Computed values

Li4NbAu3O8 (space group C2/m); revPBE; unit cell volume 394.6 Å³; number of formula units Z 2
CrMoCo8 (space group P4/m); BEEF-vdW (remark: doubtful); cell volume 114.0 Å³; number of formula units Z 1
rhombohedral YInSe2 (space group R3m); DFT-PBEsol; unit cell volume (hexagonal axes, 12 atoms) 328.2 Å³
monoclinic Nb2V6SiGe3 (space group C2); DFT-PBEsol; unit cell volume (24 atoms) 345.1 Å³
rhombohedral C3Si7 (space group R3m); DFT-r2SCAN; volume of the unit cell (hexagonal axes) 408.1 Å³; number of formula units Z 3
orthorhombic CdGeAs2 (space group Pna21); r2SCAN+rVV10; unit-cell volume 399.2 Å³; number of atoms in the cell 16
InGa5P5Sb (space group P3m1); PET-OMat-S (machine-learned potential); cell volume V (Z = 1) 278.4 Å³
hexagonal Sc6WBi2 (space group P-62m); DFT-r2SCAN; volume of the unit cell (9 atoms) 214.5 Å³; volume per atom 23.83 Å³
monoclinic Pb2Ge3Si3 (space group Cm); PW91; unit cell volume (16 atoms) 426.9 Å³
monoclinic InAl3Bi4 (space group Cm); PBE0+SOC; unit cell volume 537.2 Å³; number of formula units Z 2; volume per atom 33.57 Å³
orthorhombic Zn4S3Te (space group Pmm2); DFT (LDA); unit cell volume (8 atoms) 162.6 Å³; volume per atom 20.32 Å³
rhombohedral Nb3CrN4 (space group R-3m); SevenNet-l3i5 (machine-learned potential); unit-cell volume (hexagonal axes, 24 atoms) 248.2 Å³; volume per atom 10.34 Å³